When half-Heusler MgPtSn is calculated with MS1, the unit cell volume is 247.5 Å³ and the number of formula units Z is 4.
When BaFeCoP2 (I-4m2) is calculated with HSE03, the unit cell volume (Z = 2) is 173.0 Å³ and the volume per atom is 17.30 Å³.